Simulation summary

Compound	Symmetry	Functional	Atomic volume [Å3/atom]
Ti3Sn	Pm-3m	PBEsol	17.4